Q: What does r²SCAN's bands fitted to HSE06's (with spin-orbit coupling) give for Au2InGaO4 (space group P-3m1) (temperature: 600, bands: hse06, doping: 21)?
A: The band gap E_g used in the calculation (HSE06 including spin–orbit interaction, overlap counted as negative) is 0.81 eV.